When La1 N1 Ru2 Si2 (space group I4/mmm, no. 139) (+1.5% uniaxial strain along [110]) is calculated with DFT (PBEsol), the lowest optical-branch frequency at the BZ center (negative for an imaginary mode) is 61.11 1/cm.
We ran DFT (r2SCAN) on Ag3 Al2 Zn1 (space group Pmmn, no. 59) (remark: metallic, and in good metals electrons carry most of the heat) and found that its bulk modulus divided by modulus of rigidity is 2.52, its longitudinal sound velocity vL is 4.56 km/s, its transverse elastic wave velocity vt is 2.32 km/s, its average speed of sound is 2.60 km/s, its ΘD is 307 K and its minimum lattice thermal conductivity is 0.80 W/mK.
When a neutral nitrogen vacancy in perovskite Ti3AlN is calculated with DFT (r2SCAN), the change in net spin moment caused by a single vacancy is 0.00 Bohr magnetons.
When Rb2 S7 Sb4 (space group P21/c, no. 14) is calculated with r2SCAN with spin–orbit coupling, the r²SCAN energy gap with spin-orbit interaction is 1.45 eV.
We ran DFT (r2SCAN) on Ba2 N1 O3 Re1 (space group Cmcm, no. 63) and found that its computed SOC-corrected band gap is 0.00 eV.
We ran r2SCAN+rVV10 on Sr3AlP3 (space group Cmce) (at 300 K) and found that its phonon frequency below which 50% of the heat is carried for a grain size of 100 nm is 47 1/cm and its phonon frequency below which 90% of the heat is carried for a grain size of 100 nm is 120 1/cm.
When ordered Mg4In0.5Ga2.5 (space group I-4, no. 82) is calculated with DFT (r2SCAN), the g(EF) is 0.47 per eV per atom.
We ran DFT (r2SCAN) on Mg1 Na2 S4 Si1 (space group I-42m, no. 121) and found that its cell volume per atom is 20.2 Å3/atom.
We ran r2SCAN+U+rVV10 on At1 Cl3 Mn2 (space group P-3m1, no. 164) and found that its basal-plane hole effective mass is 1.1 m_0.
When the (110) surface of Ga1 Ir1 Ru1 Y2 (space group Imm2, no. 44) (top layer Ga, then Y and, on the other side, top layer Y, then RuIr) is calculated with DFT (r2SCAN), the γ_avg is 1.50 J/m2 and the mean direction-averaged surface stress (tensile positive) is 2.4 N/m.
When Mg2 S4 Se1 Zn3 (space group I-4m2, no. 119) is calculated with DFT (r2SCAN), the cell volume per atom is 21.4 Å3/atom.
When silicon at the aluminum position (5-fold site) in Ag3 Al8 Y3 (space group C2/m, no. 12) (1 in 16) is calculated with DFT (r2SCAN), the DOS within ~0.4 eV of EF is 0.356 states/eV per atom.